Calculated properties

TiPt2Cu (I4/mmm) by EAM (force field) => unit cell volume (Z = 2) 115.2 Å³
Sn6As5P (Cm) by rVV10 => unit cell volume (Z = 2) 694.2 Å³
FeSi-type osmium monosilicide by r2SCAN => unit cell volume 108.2 Å³, number of atoms in the cell 8
PtHfSSe3 (P3m1) by LDA => unit cell volume 127.8 Å³, number of atoms in the cell 6, volume per atom 21.29 Å³
InMo4GeC2 (P-6m2) by r2SCAN => unit cell volume (Z = 1) 111.8 Å³
AlNb4 (Fmmm) by r2SCAN => unit cell volume (20 atoms) 351.0 Å³, volume per atom 17.55 Å³
MoSeTe (P1) by rev-vdW-DF2 => unit cell volume (12 atoms) 284.3 Å³
HfZn2O4 (Fd-3m) by SevenNet-0+D3(BJ) (machine-learned potential) => unit cell volume 660.8 Å³, number of formula units Z 8
MgY3Ir3Zn2 (Amm2) by r2SCAN => unit cell volume 348.7 Å³, number of formula units Z 2
LaYSiN2O2 (P3m1) by SevenNet-0 (machine-learned potential) => unit cell volume (7 atoms) 118.4 Å³
TiZrAs2 (P-3m1) by HSE06 => unit cell volume (8 atoms) 149.4 Å³, volume per atom 18.68 Å³
RhRu7 (Fm-3m) by MS0 => unit cell volume (Z = 4) 429.9 Å³, volume per atom 13.43 Å³